DFT-PBEsol run on AgZnAlS3 in Cm finished: conventional cell volume = 242.6 Å³, number of atoms in the cell = 12, volume per atom = 20.22 Å³
PET-OMat-S (machine-learned potential) run on C54 TiGe₂ finished: volume of the unit cell (24 atoms) = 388.6 Å³